La₂Pd₃Zn₆ [P-62m]; DFT-r2SCAN; unit-cell volume 209.8 Å³; number of formula units Z 1
Ba₃SrSSe₃ [Pmmm]; rMS-RPBEl; unit cell volume 283.5 Å³; number of atoms in the cell 8